Computed values

At the DFT-r2SCAN level, a chemically disordered alloy of Hf₀.₅Rh₀.₅Sn (No. 198) (remark: The cell didn't keep the structure that is given, since its atoms moved up to 1.2 Å from their sites and it was strained by 5%, so its values are those of a distorted form) shows a ΔH_f of -0.34 eV/atom. At the r²SCAN shifted to the HSE06 gap with spin–orbit coupling level, K2PbCd2Te4 (C2/m) shows a refractive index at 589 nm in a direction 34° from the a axis of 3.28, a refractive index at 589 nm at 14° to the c axis of 3.40 and a refractive index n_b at 589 nm of 3.52.